{"formula": "rhombohedral La2GeCl2", "sg": "R-3m", "case": "+2.4% (0001) biaxial strain", "xc": "PET-MAD-S 1.6+D3(BJ) (machine-learned potential)", "volume [Å^3/atom]": 30.6}
{"formula": "orthorhombic Ru2VO4F2", "sg": "Pnnm", "xc": "r2SCAN+U", "volume [Å^3/atom]": 11.0}
{"formula": "Zr6Co5Ir", "sg": "Cmmm", "xc": "DFT (r2SCAN)", "volume [Å^3/atom]": 16.8}
{"formula": "orthorhombic ZrNbAl6", "sg": "Cmmm", "xc": "LAK", "volume [Å^3/atom]": 16.8}
{"formula": "trigonal InAlWO6", "sg": "P-31c", "case": "+1% (0001) biaxial strain", "xc": "r2SCAN+D3(BJ)-ATM", "volume [Å^3/atom]": 11.0}
{"formula": "La2NiN2", "sg": "I4/mmm", "xc": "DFT (r2SCAN)", "volume [Å^3/atom]": 17.0}
{"formula": "Si13As9", "sg": "P2/m", "xc": "DFT (r2SCAN)", "volume [Å^3/atom]": 25.5}
{"formula": "rhombohedral BaSrPtGa", "sg": "R3m", "case": "2 GPa", "xc": "DFT-PBEsol", "volume [Å^3/atom]": 31.6}
{"formula": "orthorhombic NbWVC3", "sg": "Amm2", "xc": "hybrid DFT (HSE06)", "volume [Å^3/atom]": 10.2}
{"formula": "orthorhombic TaCo5", "sg": "Cmmm", "xc": "r2SCAN+rVV10", "volume [Å^3/atom]": 11.5}
{"formula": "La2MgIn9", "sg": "P4/mmm", "xc": "DFT (r2SCAN)", "volume [Å^3/atom]": 26.1}
{"formula": "tetragonal WNi14Zn", "sg": "P4/mmm", "xc": "DFT (r2SCAN)", "volume [Å^3/atom]": 10.9}